Computed values

cubic InAu6Sm (Fm-3m) by r²SCAN -> atomic volume 19.6 Å3/atom
K2GeO2 (P212121) by HSE -> calculated lowest direct bandgap 3.38 eV